RbH3P2O6 (P-1, triclinic); r2SCAN meta-GGA; highest phonon frequency 2946 cm-1; highest longitudinal phonon frequency at gamma 2944 cm-1; mean phonon frequency 710 cm-1; Debye temperature of the mean phonon frequency 1363 K; widest phonon gap 504 cm-1; zero point energy 132.1 meV/atom
AgZn3InS5 (P1, triclinic), electrons; r²SCAN with spin–orbit coupling; Seebeck coefficient at 600 K (doping 1e+18 per cm³) -374 μV/K; Seebeck coefficient at 600 K (doping 1e+19 per cm³) -188 μV/K; Seebeck coefficient at 600 K (doping 1e+20 per cm³) -61 μV/K
Sr2YGaTe5 (Cmc21, orthorhombic); HSE06 hybrid DFT; calculated least direct gap 1.24 eV; calculated band gap with spin-orbit coupling 0.97 eV; calculated least direct gap with spin-orbit coupling 0.97 eV
CaPdGe (Pnma, orthorhombic); r2SCAN meta-GGA; wavelength (dip in reflectance) 520 nm; reflectance (dip in reflectance) 31 %
Ba6IrP2Br3 (C2/m, monoclinic); r²SCAN+rVV10; mean on site force constant (Ba) 64 N/m; mean on site force constant (Ir) 44 N/m; mean on site force constant (P) 77 N/m; mean on site force constant (Br) 30 N/m
amorphous Fe79W13Ta8; r2SCAN meta-GGA (remark: a learned potential made the glass); density 10.6 g/cm³
RuB (Immm); optB88-vdW; density of states within about 0.2 eV of the Fermi level 0.312 states/eV per atom; mean Fermi velocity 6.144 10⁵ m/s
Mg8Pd2In (C2/m, monoclinic); r2SCAN meta-GGA; plasma frequency 5.28 eV; rms Fermi velocity 8.22 ×10⁵ m/s; resistivity times mean free path 15.6 ×10⁻¹⁶ Ω m²; lowest plasma frequency 4.89 eV; highest plasma frequency 5.81 eV; resistivity times mean free path along best axis 13.6 ×10⁻¹⁶ Ω m²
ZnAlAsSe (R3m, rhombohedral); r2SCAN meta-GGA; calculated band gap 2.00 eV
MgSn5 (P-62m, hexagonal); HSE06 hybrid DFT (remark: doubtful: it includes the strain energy of another functional's geometry); energy of formation 0.11 eV/atom
I41md TaP(001) on Fm-3m ScN(100); r²SCAN+rVV10; shortest distance across 2.09 Å
SrPd4BiAs2 (P4/mmm, tetragonal); r2SCAN meta-GGA; mean Bader charge (Sr) 1.44 e; mean Bader charge (Pd) -0.32 e; mean Bader charge (Bi) 0.45 e; mean Bader charge (As) -0.31 e